DFT results

PET-MAD-S 1.6 (machine-learned potential) gives B11 TiCu a conventional cell volume (4 atoms) of 56.54 Å³.